First-principles data

## ZnInAsTe in R3m, As vacancy
r²SCAN+rVV10 with HSE06 band edges results
remark: further charges may be stable
(+1/-1) charge transition level above the VBM: 0.58 eV
(+1/-1) charge transition level below the CBM: 0.43 eV

## amorphous Ta28.57O71.43, N_i center, averaged over sites
DFT-HSE06 results
remark: this method failed its lab check; a learned potential made the glass; often metastable
(-1/-2) charge transition level above the VBM: 3.35 eV
(-1/-2) charge transition level below the CBM: 1.53 eV